Computed values

## Na4Er3TmSe8 (R-3m, rhombohedral)
r2SCAN+rVV10 results
hull distance: 0.0 meV atom⁻¹
D_calc: 5.91 g/cm3

## Li3Al2RhO6 (C2/m, monoclinic)
r²SCAN results
hull distance: 0.0 meV atom⁻¹
cohesion energy: 5.32 eV/atom
D_calc: 4.47 g/cm3

## C13H18BrNO2S (P-1, triclinic)
r2SCAN+rVV10 results
hull distance: 175 meV atom⁻¹
cohesion energy: 4.56 eV/atom
D_calc: 1.65 g/cm3

## Pd(BF4)F (P4/n, tetragonal)
r²SCAN results
hull distance: 0.0 meV atom⁻¹
cohesion energy: 4.42 eV/atom
D_calc: 4.02 g/cm3

## Sr3CaCu2O6 (Cm)
r2SCAN+U results
hull distance: 11 meV atom⁻¹
D_calc: 5.20 g/cm3

## Cs3RbAg2F9 (P-3m1)
r²SCAN results
hull distance: 24 meV atom⁻¹
cohesion energy: 3.33 eV/atom
D_calc: 4.97 g/cm3

## KLiZnO2 (C2/m, monoclinic)
r²SCAN results
hull distance: 0.0 meV atom⁻¹
cohesion energy: 3.63 eV/atom
D_calc: 3.75 g/cm3

## Rb2KNpS4 (P2/m, monoclinic)
r2SCAN+rVV10 results
hull distance: 61 meV atom⁻¹
cohesion energy: 4.00 eV/atom
D_calc: 4.04 g/cm3
E_form (SOC): -1.534 eV/atom

## Ag3Cr3TiS8 (Cm, monoclinic)
r²SCAN results
hull distance: 14 meV atom⁻¹
cohesion energy: 4.04 eV/atom
D_calc: 4.53 g/cm3

## LiNbF6 (lithium hexafluoroniobate) (R-3, rhombohedral)
r²SCAN results
hull distance: 0.0 meV atom⁻¹
cohesion energy: 5.04 eV/atom
D_calc: 3.34 g/cm3

## Ca3Cr2(SeO3)6 (R-3c)
r2SCAN+U results
hull distance: 0.0 meV atom⁻¹
D_calc: 4.04 g/cm3

## CsSnH (P21/m)
r2SCAN+rVV10 results
hull distance: 0.0 meV atom⁻¹
cohesion energy: 2.50 eV/atom
D_calc: 4.24 g/cm3
E_form (SOC): -0.308 eV/atom

## C4H5N2SCl (Cmcm, orthorhombic)
r2SCAN+rVV10 results
hull distance: 220 meV atom⁻¹
cohesion energy: 4.50 eV/atom
D_calc: 1.51 g/cm3

## LiPbLaSe3 (P21/m)
r2SCAN+rVV10 results
hull distance: 60 meV atom⁻¹
cohesion energy: 4.34 eV/atom
D_calc: 6.02 g/cm3
E_form (SOC): -1.462 eV/atom

## Sr2RuO5 (Pnma, orthorhombic)
r²SCAN results
hull distance: 14 meV atom⁻¹
cohesion energy: 5.17 eV/atom
D_calc: 5.57 g/cm3

## Na2YWO4(PO4) (Ibca, orthorhombic)
r²SCAN results
hull distance: 24 meV atom⁻¹
cohesion energy: 5.86 eV/atom
D_calc: 4.23 g/cm3
E_form (SOC): -2.755 eV/atom

## Rb2Pb2Te2Se (C2/m, monoclinic)
r2SCAN+rVV10 results
hull distance: 76 meV atom⁻¹
cohesion energy: 3.01 eV/atom
D_calc: 5.19 g/cm3
E_form (SOC): -0.744 eV/atom

## Na3Y2PuSe6 (C2/m, monoclinic)
r2SCAN+rVV10 results
hull distance: 1 meV atom⁻¹
cohesion energy: 4.58 eV/atom
D_calc: 5.22 g/cm3
E_form (SOC): -1.909 eV/atom

## Na2SnTeS4 (I-4, tetragonal)
r2SCAN+rVV10 results
hull distance: 77 meV atom⁻¹
cohesion energy: 3.29 eV/atom
D_calc: 3.61 g/cm3
E_form (SOC): -0.721 eV/atom

## RbTlAu2I4 (I222)
r2SCAN+rVV10 results
hull distance: 44 meV atom⁻¹
cohesion energy: 2.69 eV/atom
D_calc: 6.50 g/cm3
E_form (SOC): -0.564 eV/atom

## C15H10ClNOS2 (P-1)
r2SCAN+rVV10 results
hull distance: 243 meV atom⁻¹
cohesion energy: 5.18 eV/atom
D_calc: 1.60 g/cm3

## Y4MnOS6 (P63mc, hexagonal)
r²SCAN results
hull distance: 53 meV atom⁻¹
cohesion energy: 5.73 eV/atom
D_calc: 4.39 g/cm3

## CsTlOsCl6 (C2, monoclinic)
r2SCAN+rVV10 results
hull distance: 131 meV atom⁻¹
cohesion energy: 3.33 eV/atom
D_calc: 3.99 g/cm3
E_form (SOC): -1.141 eV/atom

## LiAgPuF6 (P-31c, trigonal)
r2SCAN+U results
hull distance: 88 meV atom⁻¹
D_calc: 5.86 g/cm3

## KSn2VCl8 (P-1, triclinic)
r2SCAN+U+rVV10 results
hull distance: 42 meV atom⁻¹
D_calc: 3.18 g/cm3
E_form (SOC): -1.432 eV/atom

## 3R-YCuO2
r²SCAN results
hull distance: 21 meV atom⁻¹
cohesion energy: 6.02 eV/atom
D_calc: 5.00 g/cm3

## CuScW2O8 (C2/c)
r²SCAN results
hull distance: 1 meV atom⁻¹
cohesion energy: 6.31 eV/atom
D_calc: 7.35 g/cm3
E_form (SOC): -2.418 eV/atom

## NaCdBr3 (R-3)
r2SCAN+rVV10 results
hull distance: 24 meV atom⁻¹
cohesion energy: 2.71 eV/atom
D_calc: 4.38 g/cm3

## LiRuF5 (C2/c, monoclinic)
r²SCAN results
hull distance: 22 meV atom⁻¹
cohesion energy: 4.08 eV/atom
D_calc: 3.77 g/cm3

## C26H22Bi2Br6S4 (P-1, triclinic)
r2SCAN+rVV10 results
hull distance: 176 meV atom⁻¹
cohesion energy: 4.69 eV/atom
D_calc: 2.78 g/cm3
E_form (SOC): -0.039 eV/atom

## BaSnTeO6 (P312, trigonal)
r²SCAN results
hull distance: 0.0 meV atom⁻¹
cohesion energy: 4.69 eV/atom
D_calc: 5.56 g/cm3
E_form (SOC): -1.944 eV/atom

## RuAsP (P2/m, monoclinic)
r²SCAN results
hull distance: 40 meV atom⁻¹
cohesion energy: 4.71 eV/atom
D_calc: 7.29 g/cm3
experimental value: RuAsP (loellingite, Pnnm): density 7.41 g/cm³ (298 K)